| Formula | Symmetry | Theory | Average Bader charge of Hg [e] | Average Bader charge of Pu [e] | Average Bader charge of O [e] |
|---|---|---|---|---|---|
| HgPu2O2 | I4/mmm | r²SCAN | -0.97 | 1.81 | -1.33 |